DFT results

Task: estimate the r²SCAN result for GeSe2 (No. 43).
Answer: a-axis lattice thermal conductivity at 300 K (r2SCAN, phonon BTE) 0.56 W m⁻¹ K⁻¹, b-axis lattice thermal conductivity at 300 K from the Boltzmann transport equation with r2SCAN 0.46 W m⁻¹ K⁻¹, c-axis phonon thermal conductivity κph at T = 300 K (Boltzmann transport equation, r²SCAN meta-GGA) 0.25 W m⁻¹ K⁻¹, phonon mean free path at which the normalized cumulative κL reaches 0.5 (BTE with r2SCAN, T = 300 K) 3.8 nm, isotopically pure average lattice thermal conductivity at 300 K (r2SCAN, BTE) 0.43 W m⁻¹ K⁻¹ and four-phonon contribution to the total scattering rate of heat-carrying phonons at 300 K (BTE, r2SCAN) 30.7 %

Q: What does r²SCAN give for ε-Ag2V4O11 (C2/m)?
A: The a-axis lattice thermal conductivity at 300 K (r2SCAN, phonon BTE) is 1.13 W m⁻¹ K⁻¹, the b-axis lattice thermal conductivity at 300 K from the Boltzmann transport equation with r2SCAN is 3.14 W m⁻¹ K⁻¹, the c-axis phonon thermal conductivity κph at T = 300 K (Boltzmann transport equation, r²SCAN meta-GGA) is 1.18 W m⁻¹ K⁻¹, the phonon mean free path at which the normalized cumulative κL reaches 0.5 (BTE with r2SCAN, T = 300 K) is 2.4 nm, the isotopically pure average lattice thermal conductivity at 300 K (r2SCAN, BTE) is 1.89 W m⁻¹ K⁻¹ and the four-phonon contribution to the total scattering rate of heat-carrying phonons at 300 K (BTE, r2SCAN) is 13.6 %.

Q: What does r2SCAN+rVV10 give for Cd3Se2S (No. 9)?
A: The a-axis lattice thermal conductivity at 300 K (r2SCAN, phonon BTE) is 5.30 W m⁻¹ K⁻¹, the b-axis lattice thermal conductivity at 300 K from the Boltzmann transport equation with r2SCAN is 4.40 W m⁻¹ K⁻¹, the c-axis phonon thermal conductivity κph at T = 300 K (Boltzmann transport equation, r²SCAN meta-GGA) is 5.08 W m⁻¹ K⁻¹, the phonon mean free path at which the normalized cumulative κL reaches 0.5 (BTE with r2SCAN, T = 300 K) is 146.7 nm, the isotopically pure average lattice thermal conductivity at 300 K (r2SCAN, BTE) is 4.98 W m⁻¹ K⁻¹ and the four-phonon contribution to the total scattering rate of heat-carrying phonons at 300 K (BTE, r2SCAN) is 39.6 %.

Task: estimate the r2SCAN+rVV10 result for SnGa4Sb2Te (No. 121).
Answer: a-axis lattice thermal conductivity at 300 K (r2SCAN, phonon BTE) 14.80 W m⁻¹ K⁻¹, b-axis lattice thermal conductivity at 300 K from the Boltzmann transport equation with r2SCAN 14.80 W m⁻¹ K⁻¹, c-axis phonon thermal conductivity κph at T = 300 K (Boltzmann transport equation, r²SCAN meta-GGA) 13.29 W m⁻¹ K⁻¹, phonon mean free path at which the normalized cumulative κL reaches 0.5 (BTE with r2SCAN, T = 300 K) 187.4 nm, isotopically pure average lattice thermal conductivity at 300 K (r2SCAN, BTE) 14.56 W m⁻¹ K⁻¹ and four-phonon contribution to the total scattering rate of heat-carrying phonons at 300 K (BTE, r2SCAN) 12.6 %

Task: estimate the r²SCAN result for Na2BaGeO4 (I-42m).
Answer: a-axis lattice thermal conductivity at 300 K (r2SCAN, phonon BTE) 2.70 W m⁻¹ K⁻¹, b-axis lattice thermal conductivity at 300 K from the Boltzmann transport equation with r2SCAN 2.70 W m⁻¹ K⁻¹, c-axis phonon thermal conductivity κph at T = 300 K (Boltzmann transport equation, r²SCAN meta-GGA) 1.96 W m⁻¹ K⁻¹, phonon mean free path at which the normalized cumulative κL reaches 0.5 (BTE with r2SCAN, T = 300 K) 7.5 nm, isotopically pure average lattice thermal conductivity at 300 K (r2SCAN, BTE) 2.46 W m⁻¹ K⁻¹ and four-phonon contribution to the total scattering rate of heat-carrying phonons at 300 K (BTE, r2SCAN) 13.1 %

Task: estimate the r²SCAN result for In8SbAs7 (F-43m) (remark: without scattering by electrons).
Answer: a-axis lattice thermal conductivity at 300 K (r2SCAN, phonon BTE) 16.32 W m⁻¹ K⁻¹, b-axis lattice thermal conductivity at 300 K from the Boltzmann transport equation with r2SCAN 16.32 W m⁻¹ K⁻¹, c-axis phonon thermal conductivity κph at T = 300 K (Boltzmann transport equation, r²SCAN meta-GGA) 16.32 W m⁻¹ K⁻¹, isotopically pure average lattice thermal conductivity at 300 K (r2SCAN, BTE) 16.35 W m⁻¹ K⁻¹ and phonon thermal conductivity κph in the direction where it is highest, from the Boltzmann equation with r2SCAN at 300 K 16.32 W m⁻¹ K⁻¹

Task: estimate the r2SCAN+rVV10 result for tetragonal Cu2S.
Answer: a-axis lattice thermal conductivity at 300 K (r2SCAN, phonon BTE) 1.32 W m⁻¹ K⁻¹, b-axis lattice thermal conductivity at 300 K from the Boltzmann transport equation with r2SCAN 1.32 W m⁻¹ K⁻¹, c-axis phonon thermal conductivity κph at T = 300 K (Boltzmann transport equation, r²SCAN meta-GGA) 1.01 W m⁻¹ K⁻¹, phonon mean free path at which the normalized cumulative κL reaches 0.5 (BTE with r2SCAN, T = 300 K) 13.3 nm, isotopically pure average lattice thermal conductivity at 300 K (r2SCAN, BTE) 1.22 W m⁻¹ K⁻¹ and four-phonon contribution to the total scattering rate of heat-carrying phonons at 300 K (BTE, r2SCAN) 15.3 %
In experiments on Cu2S (phase not stated), the thermal conductivity is 0.00418 W/(cm K) (293.2 K) and the thermal conductivity is 0.00418 W/(cm K) (293.2 K, electrical conductivity 370 S/cm).

Task: estimate the r²SCAN result for ZrSbO4 (No. 2).
Answer: a-axis lattice thermal conductivity at 300 K (r2SCAN, phonon BTE) 2.30 W m⁻¹ K⁻¹, b-axis lattice thermal conductivity at 300 K from the Boltzmann transport equation with r2SCAN 1.87 W m⁻¹ K⁻¹, c-axis phonon thermal conductivity κph at T = 300 K (Boltzmann transport equation, r²SCAN meta-GGA) 1.89 W m⁻¹ K⁻¹, phonon mean free path at which the normalized cumulative κL reaches 0.5 (BTE with r2SCAN, T = 300 K) 10.4 nm, isotopically pure average lattice thermal conductivity at 300 K (r2SCAN, BTE) 2.04 W m⁻¹ K⁻¹ and four-phonon contribution to the total scattering rate of heat-carrying phonons at 300 K (BTE, r2SCAN) 18.4 %

Task: estimate the r²SCAN result for Mg3Ba2H10 (No. 12).
Answer: a-axis lattice thermal conductivity at 300 K (r2SCAN, phonon BTE) 4.13 W m⁻¹ K⁻¹, b-axis lattice thermal conductivity at 300 K from the Boltzmann transport equation with r2SCAN 5.36 W m⁻¹ K⁻¹, c-axis phonon thermal conductivity κph at T = 300 K (Boltzmann transport equation, r²SCAN meta-GGA) 2.95 W m⁻¹ K⁻¹, phonon mean free path at which the normalized cumulative κL reaches 0.5 (BTE with r2SCAN, T = 300 K) 66.1 nm, isotopically pure average lattice thermal conductivity at 300 K (r2SCAN, BTE) 4.48 W m⁻¹ K⁻¹ and four-phonon contribution to the total scattering rate of heat-carrying phonons at 300 K (BTE, r2SCAN) 8.0 %

Task: estimate the r²SCAN result for ordered Mg0.5Zn0.5O (No. 156).
Answer: a-axis lattice thermal conductivity at 300 K (r2SCAN, phonon BTE) 51.44 W m⁻¹ K⁻¹, b-axis lattice thermal conductivity at 300 K from the Boltzmann transport equation with r2SCAN 51.44 W m⁻¹ K⁻¹, c-axis phonon thermal conductivity κph at T = 300 K (Boltzmann transport equation, r²SCAN meta-GGA) 36.13 W m⁻¹ K⁻¹, phonon mean free path at which the normalized cumulative κL reaches 0.5 (BTE with r2SCAN, T = 300 K) 85.6 nm, isotopically pure average lattice thermal conductivity at 300 K (r2SCAN, BTE) 50.48 W m⁻¹ K⁻¹ and four-phonon contribution to the total scattering rate of heat-carrying phonons at 300 K (BTE, r2SCAN) 7.0 %

Task: estimate the r²SCAN result for orthorhombic Sn3Ru2 (remark: without scattering by electrons).
Answer: a-axis lattice thermal conductivity at 300 K (r2SCAN, phonon BTE) 1.70 W m⁻¹ K⁻¹, b-axis lattice thermal conductivity at 300 K from the Boltzmann transport equation with r2SCAN 1.37 W m⁻¹ K⁻¹, c-axis phonon thermal conductivity κph at T = 300 K (Boltzmann transport equation, r²SCAN meta-GGA) 2.13 W m⁻¹ K⁻¹, isotopically pure average lattice thermal conductivity at 300 K (r2SCAN, BTE) 1.76 W m⁻¹ K⁻¹ and phonon thermal conductivity κph in the direction where it is highest, from the Boltzmann equation with r2SCAN at 300 K 2.13 W m⁻¹ K⁻¹

Q: What does r2SCAN+rVV10 give for ordered Mg0.4Cd0.2Zn0.4Se (No. 44)?
A: The a-axis lattice thermal conductivity at 300 K (r2SCAN, phonon BTE) is 7.97 W m⁻¹ K⁻¹, the b-axis lattice thermal conductivity at 300 K from the Boltzmann transport equation with r2SCAN is 4.89 W m⁻¹ K⁻¹, the c-axis phonon thermal conductivity κph at T = 300 K (Boltzmann transport equation, r²SCAN meta-GGA) is 6.56 W m⁻¹ K⁻¹, the phonon mean free path at which the normalized cumulative κL reaches 0.5 (BTE with r2SCAN, T = 300 K) is 101.6 nm, the isotopically pure average lattice thermal conductivity at 300 K (r2SCAN, BTE) is 6.69 W m⁻¹ K⁻¹ and the four-phonon contribution to the total scattering rate of heat-carrying phonons at 300 K (BTE, r2SCAN) is 15.5 %.